First-principles data

O6Pb2TiV (space group I4mm) was studied in r²SCAN+U, where its Pb 6s PDOS per atom integrated over occupied states equals 1.8, its occupied Pb 6s band centre relative to the VBM equals -6.13 eV, its Pb 6p PDOS per atom integrated over occupied states equals 0.9, its occupied Pb 6p band centre relative to the VBM equals -4.10 eV, its Ti 3d PDOS per atom integrated over occupied states equals 2.0 and its occupied Ti 3d band centre relative to the VBM equals -4.10 eV.
Within DFT (r2SCAN), ordered Mg0.8Cd0.2S (space group P3m1) is found to have a Cd 4d PDOS per atom integrated over occupied states of 10, an occupied Cd 4d band centre relative to the VBM of -7.43 eV, a S 3p PDOS per atom integrated over occupied states of 5.4 and an occupied S 3p band centre relative to the VBM of -1.98 eV.
Hf2Ti3Sb2 (space group C2/m) was studied in DFT (r2SCAN), where its Sb 5p PDOS per atom integrated over occupied states equals 3.7 and its occupied Sb 5p band center relative to the Fermi level equals -3.83 eV.
Within r²SCAN+rVV10, K2LaS4Y (space group P2/m) is found to have a K 3p PDOS per atom integrated over occupied states of 6.0, an occupied K 3p band centre relative to the VBM of -12.55 eV, a La 5d PDOS per atom integrated over occupied states of 1.8, a La 4f PDOS per atom integrated over occupied states of 0.2, an occupied La 4f band centre relative to the VBM of -0.71 eV and an Y 4d PDOS per atom integrated over occupied states of 1.7.
Within DFT (r2SCAN), Mg3Rh4Ga (space group P4/mmm) is found to have a Rh 4d PDOS per atom integrated over occupied states of 8.7, an occupied Rh 4d band center relative to the Fermi level of -1.95 eV, a Ga 4s PDOS per atom integrated over occupied states of 1.2, an occupied Ga 4s band center relative to the Fermi level of -6.92 eV, a Ga 4p PDOS per atom integrated over occupied states of 2.4 and an occupied Ga 4p band center relative to the Fermi level of -3.38 eV.
GaCrTiO6 (space group P42nm) was studied in r²SCAN+U, where its Ti 3d PDOS per atom integrated over occupied states equals 1.8, its occupied Ti 3d band centre relative to the VBM equals -3.85 eV, its O 2p PDOS per atom integrated over occupied states equals 4.8 and its occupied O 2p band centre relative to the VBM equals -3.19 eV.
Within r²SCAN+rVV10, C14H9Cl2N3O3S (space group P-1) is found to have a N 2p PDOS per atom integrated over occupied states of 3.0, an occupied N 2p band centre relative to the VBM of -6.86 eV, a S 3p PDOS per atom integrated over occupied states of 4.3, an occupied S 3p band centre relative to the VBM of -1.25 eV, a Cl 3p PDOS per atom integrated over occupied states of 5.0 and an occupied Cl 3p band centre relative to the VBM of -3.55 eV.
Ag2NaNp3S8 (space group R3m) was studied in r²SCAN+rVV10, where its Ag 4d PDOS per atom integrated over occupied states equals 9.7, its occupied Ag 4d band center relative to the Fermi level equals -3.58 eV, its Np 6d PDOS per atom integrated over occupied states equals 2.3, its Np 5f PDOS per atom integrated over occupied states equals 3.9, its occupied Np 5f band center relative to the Fermi level equals -1.02 eV and its S 3p PDOS per atom integrated over occupied states equals 4.6.